With r2SCAN+SOC, we obtain for cubic perovskite barium zirconium oxide a CB spin-splitting coefficient α of 0.00 eV Å.